Simulation summary

tetragonal GdSnS (space group P4/nmm, No. 129) by HSE06 hybrid DFT => electronic density of states near the Fermi level (within about 0.2 eV) 0.332 states/eV per atom, spin polarisation of the electronic states near the Fermi level -3.35 %, maximum site-projected spin moment 7.030 Bohr magnetons
(110)-oriented cubic LaO surface (space group I$\bar{4}$3m, No. 217), 10.5 Å thick film by HSEsol => electronic density of states near the Fermi level (within about 0.2 eV) 0.501 states/eV per atom
(001)-oriented tetragonal BaAg$_4$As$_2$ surface (space group P4$_2$/mnm, No. 136), 6.4 Å thick film by DFT (PBEsol) => electronic density of states near the Fermi level (within about 0.2 eV) 0.324 states/eV per atom
cubic Si$_4$C$_3$Ge (space group P$\bar{4}$3m, No. 215), pressure: 1.5 GPa by DFT (PBEsol) => electronic density of states near the Fermi level (within about 0.2 eV) 0.145 states/eV per atom